{"compound": "ThCr2Si2-type Ni₂LaAs₂", "system": "-0.75% (001) biaxial strain", "method": "r²SCAN-L", "electronic density of states near the Fermi level (within about 0.2 eV) [states/eV per atom]": 0.569}